Calculated properties

We ran DFT-r2SCAN on Na2C2O4 (space group I41/amd) and found that its conventional cell volume (32 atoms) is 347.2 Å³.

When TlKIn2O2 (space group Cm) is calculated with optB88-vdW, the conventional cell volume is 275.9 Å³ and the number of formula units Z is 2.